Crystal & Space group & System & Functional & Formation energy E_f [eV] \\
\hline
Fr2NaTlCl6 & Fm-3m, No. 225 & Tl_Fr^0 defect, 40-atom supercell, referenced to the pure elements & PET-MAD-S 1.6 (machine-learned potential) & 2.7 \\
ordered TiPdNiIn0.5Al0.5 & P-4m2, No. 115 & v_Ti^0 defect (8-fold site), 32-atom supercell, referenced to the pure elements & r2SCAN+rVV10 & 2.3 \\